wurtzite AlSb was studied in CHGNet 0.3.0 (machine-learned potential), where its unit cell volume equals 119.9 Å³ and its number of formula units Z equals 2.
Within PBEsol, the strontium magnesium zinc silicide SrMgZn2Si2 (No. 164) is found to have a unit cell volume (Z = 1) of 116.9 Å³.
IrF4 (Fdd2) was studied in PBEsol, where its unit cell volume (40 atoms) equals 518.3 Å³.
Within PET-OMAD-S (machine-learned potential), NaHF2 (No. 166) is found to have a unit cell volume (hexagonal axes) of 145.4 Å³, a number of atoms in the cell of 12 and a volume per atom of 12.11 Å³.
Ba2AlO3Br (No. 129) was studied in MACE-MPA-0+D3(BJ) (machine-learned potential), where its unit cell volume (Z = 2) equals 257.7 Å³ and its volume per atom equals 18.41 Å³.
Within r²SCAN, WSi7C8 (No. 156) is found to have a unit cell volume of 170.5 Å³ and a number of atoms in the cell of 16.
VCoGe (Pnma) was studied in MACE-MPA-0 (machine-learned potential), where its unit cell volume equals 155.6 Å³ and its number of atoms in the cell equals 12.
Within r²SCAN, PdRhNi2AsP (P4mm) is found to have a unit cell volume (Z = 1) of 77.49 Å³ and a volume per atom of 12.91 Å³.
Within r²SCAN, Cu3SiS4 (No. 121) is found to have a unit cell volume (Z = 2) of 278.6 Å³.
the lithium scandium oxide LiSc2O3 (No. 65) was studied in r²SCAN, where its unit cell volume equals 244.1 Å³ and its number of atoms in the cell equals 24.
the strontium cerium oxide Sr2CeO4 (No. 55) was studied in r²SCAN+U, where its unit cell volume equals 228.8 Å³ and its number of formula units Z equals 2.
Within r²SCAN+rVV10, ZrVSbO7 (No. 131) is found to have a unit cell volume (20 atoms) of 267.0 Å³ and a volume per atom of 13.35 Å³.
Within r²SCAN+rVV10, KBrCl2 (No. 14) is found to have a unit cell volume (32 atoms) of 930.6 Å³.
Within SevenNet-0 (machine-learned potential), AlInGa2O4F4 (No. 38) is found to have a unit cell volume of 301.2 Å³, a number of formula units Z of 2 and a volume per atom of 12.55 Å³.
laitakarite (Bi4Se2S) was studied in r²SCAN+D3(BJ), where its unit cell volume (hexagonal axes) equals 628.6 Å³ and its number of formula units Z equals 3.
the thallium magnesium fluoride TlMgF3 (No. 227) was studied in r²SCAN+rVV10, where its unit cell volume (Z = 16) equals 1177 Å³.